* Ni1 P1 Ta4 [P4/mcc, #124]: DFT-r2SCAN tantalum 5d density of states at the Fermi energy per eV per tantalum atom 0.73, nickel 3d density of states at the Fermi energy per eV per nickel atom 0.49, phosphorus 3p density of states at the Fermi energy per eV per phosphorus atom 0.073
* Au2 Ba1 Sb2 Y1 [P-3m1, #164]: r2SCAN+rVV10 barium 5d density of states at the Fermi energy per eV per barium atom 0.71, yttrium 4d density of states at the Fermi energy per eV per yttrium atom 1.18, gold 5d density of states at the Fermi energy per eV per gold atom 0.050, antimony 5s density of states at the Fermi energy per eV per antimony atom 0.009, antimony 5p density of states at the Fermi energy per eV per antimony atom 0.20
* Zr6NbBi2 [P-62m]: DFT-r2SCAN zirconium 4d density of states at the Fermi energy per eV per zirconium atom 0.90, niobium 4d density of states at the Fermi energy per eV per niobium atom 0.67, bismuth 6s density of states at the Fermi energy per eV per bismuth atom 0.006, bismuth 6p density of states at the Fermi energy per eV per bismuth atom 0.11
* Mg2 Zn1 [P-62m, #189]: DFT-r2SCAN zinc 3d density of states at the Fermi energy per eV per zinc atom 0.003